When AlY4S3 (Pm-3m) is calculated with r²SCAN, the atomic volume is 22.6 Å^3/atom.